Simulation summary

* CaClFeO2 (space group No. 12): r2SCAN+U distance to the convex hull 0.0 meV/atom, density 3.33 g/cc
* Y2Ag2Te3Se (space group Cm), at 300 K: r2SCAN+rVV10 lattice thermal conductivity (κl) along [100] 0.87 W/m·K, lattice thermal conductivity κl in the b direction 0.82 W/m·K, κph ∥ c 0.78 W/m·K
* As3CNb4 (space group No. 194), spin-orbit: if heavy: anisotropic Eliashberg theory in r2SCAN anisotropic Eliashberg Tc with the r2SCAN functional (incl. SOC correction, if any) 0.0 K
* SbI3/ZrS2 vdW heterojunction: r2SCAN+rVV10 interlayer binding energy per unit area 11.18 meV Å⁻², interlayer distance d 3.523 Å, interfacial dipole -0.112 eV
* wurtzite AlN (space group No. 186), oxygen-oxygen pair (ON–ON): r2SCAN transition level (2+/0) above Ev 3.74 eV, transition level (0/2-) above Ev 4.90 eV
* Ag2HgSe3SiTe (space group No. 8): r2SCAN+SOC (remark: The undoped crystal's own electrons and holes change the coefficient by 10 μV/K or more up to 10¹⁹ per cm³ at 600 K and up to 10²⁰ at 900 K, and the second set's often at heavier doping and lower temperature too. Those values, of which some even have their sign reversed, hang on the gap, and on giving electrons and holes the same relaxation time. r2SCAN usually makes a gap too narrow. HSE06 gives these bands a gap of 0.81 eV) σ/τ (undoped, best-conducting axis, 300 K) 0.0054 ×10¹⁸ per Ω m s, σ/τ (undoped, best-conducting axis, 600 K) 0.32 ×10¹⁸ per Ω m s, σ/τ (undoped, best-conducting axis, 900 K) 1.5 ×10¹⁸ per Ω m s, intrinsic conductivity per relaxation time σ/τ at room temperature along the second most conductive axis 0.0034 ×10¹⁸ per Ω m s, intrinsic conductivity per relaxation time σ/τ at 600 K along the second most conductive axis 0.19 ×10¹⁸ per Ω m s, intrinsic conductivity per relaxation time σ/τ at 900 K along the second most conductive axis 0.89 ×10¹⁸ per Ω m s
* I41md NbAs(101) on Pnma YF3(010): r2SCAN+rVV10 shortest nearest-neighbour distance across the interface 2.12 Å, interfacial dipole 0.556 eV
* Cl6TlV (space group No. 148): r2SCAN+rVV10 E(VB) − E(VB−1) 0.11 eV
* CuRhS4Sn (space group No. 74): r2SCAN hole Fröhlich coupling constant 0.416, E_bind of the hole polaron 10 meV, hole effective mass including the polaron correction 0.85 m₀, average LO phonon energy 25 meV
* BiMgZn4 (space group No. 216): r2SCAN calculated Eg 0.00 eV
* CaO3Se (space group No. 14): r2SCAN E_f -2.04 eV per atom
* Al9Rh4Sc11 (space group No. 65): r2SCAN average Bader volume of Sc 11.9 Å3, average Bader volume of Rh 25.7 Å3, average Bader volume of Al 23.9 Å3
* BeCd3Se4 (space group No. 215), cadmium monovacancy (VCd): r2SCAN+rVV10 with HSE06 band edges (remark: further charges may be stable) unpaired-spin count for q = +2 0.00, unpaired-spin count for q = 0 0.00, unpaired-spin count for q = -1 1, unpaired-spin count for q = -2 0.00
* Ba3O9Sn2Ti (space group No. 164): r2SCAN (remark: without LO-TO splitting) highest optical phonon frequency at Γ 749 cm-1
* ordered YPt2In0.5Al0.5 (space group No. 164), (10-10) surface, t_film = 11.5 Å: HSE06 electronic density of states near the Fermi level (within about 0.2 eV) 0.409 states/eV per atom
* FeIr4Rh2Ru (space group No. 123): r2SCAN (remark: With all its spins parallel, the crystal lies 14 meV per spin above this order in r2SCAN, which is far less than in the model. So its spins don't follow the model, and none of these values can be relied on) mean combined spin moment of each Fe atom and the polarization it induces 2.85 Bohr magnetons
* Ca3Ag2InAl6 (space group R-3m): r2SCAN λ_dip (reflectance) 400 nm, dip reflectance 56 %
* Sn2Ge2S2TeSe (space group Pm): LDA (remark: doubtful: it includes the strain energy of another functional's geometry) enthalpy of mixing ΔH_mix from the Pmn21 end members SnGeSSe and SnGeSTe 4.166 meV/atom
* Cu2K2Se4Th (space group No. 12): r2SCAN+rVV10 band center ε_5f − E_VBM of occupied Th states -1.91 eV, Se 4p orbital occupancy per atom 4.8, band center ε_4p − E_VBM of occupied Se states -3.07 eV
* amorphous Nb65La18Bi12Si5 oxide: r2SCAN+rVV10 (remark: a learned potential made the glass) density 5.296 g/cc, E-modulus 68.206 GPa, average number of nearest neighbors per cation 5.984, average bond length 2.131 Å, E_form -2.901 eV per atom
* BaCl4Cs2 (space group No. 139): PBEsol softest optical mode frequency at q = 0 (negative if unstable) -42.53 cm-1, one-third of the trace of the high-frequency dielectric tensor 2.460, polarization-averaged long-wavelength refractive index 1.568, birefringence Δn (ne − no) 0.030
* hexagonal AuSn(10-11)/anti-Ruddlesden–Popper Ca4Bi2O(001) interface: r2SCAN+rVV10 shortest nearest-neighbour distance across the interface 2.80 Å
* GdH3NiO7S (space group No. 62): r2SCAN+U largest sphere-integrated spin magnetic moment 6.88 Bohr magnetons, splitting between spin-up and spin-down bands averaged over the top 1 eV of filled states 0.007 eV, average spin splitting within 1 eV above the conduction band minimum 0.001 eV, energy of the lowest competing magnetic order relative to the lowest altermagnetic order 0.0 meV per magnetic atom
* Cl2Cr (space group No. 58): optB86b-vdW μ_spin(Cr) 3.30 Bohr magnetons; vs observed: ordered moment = 3.86 μB (distorted rutile, for Cr)
* Mg2GeO4 (space group Pnma), Mg vacancy, site 4a at 0 0 0: r2SCAN with HSE06 band edges ZPL energy for electron capture by the -1 charge state 2.85 eV, Franck–Condon shift for electron capture at charge -1 1.23 eV, mean phonon energy ħω for electron capture at q = -1 65 meV, lower bound on the Huang–Rhys factor S for electron capture in charge state -1 18.9, configuration-coordinate crossing-point barrier for electron capture by the -1 charge state 0.54 eV, luminescence band maximum for radiative capture of an electron by the defect with charge -1 1.62 eV
* Hf2O6Te (space group No. 14), start: r²SCAN: GW (G₀W₀@r2SCAN) calculated Eg 4.99 eV
* CoO3Rb2 (space group No. 64): r2SCAN E_f -1.47 eV per atom
* CrRb4S4 (space group No. 137): r2SCAN+rVV10 saturation magnetisation μ_0M_s 0.082 T
* Bi2Ga4InN3 (space group No. 160): MACE-MPA-0 (machine-learned potential) volume 19.4 Å3/atom
* Sn2AsPS6 (space group R3): rVV10 reciprocal of the direction-averaged inverse hole effective mass 0.911 m₀, shear modulus (VRH average) 6.43 GPa, E_Hill 17.80 GPa, highest phonon frequency at q = 0 for the cell used in the calculation 519.4 cm-1, Poisson's ratio (Hill) 0.385
* F4Li2Mn (space group No. 95): r2SCAN+U effective valence band density of states (300 K) 1.3e+21 cm^-3, energy separation to the next valence band of the same spin 0.00 eV
* CsAuP (space group Cmce): r2SCAN+rVV10 density 6.64 g/cc, energy relative to competing phases -34 meV/atom, cohesive energy per atom 3.30 eV per atom